C3 Ti2 Zr1 [I4/mmm, no. 139]
functional: DFT-PBEsol
lowest zone-center optical phonon frequency (negative if imaginary): 206.5 cm-1
orientation-averaged linear thermal expansion coefficient αL(300 K): 5.935 ppm/K
thermodynamic Grüneisen parameter γth at room temperature: 1.607
isobaric heat capacity Cp at room temperature: 109.26 J/(mol K)
standard entropy at 298.15 K: 87.66 J/(mol K)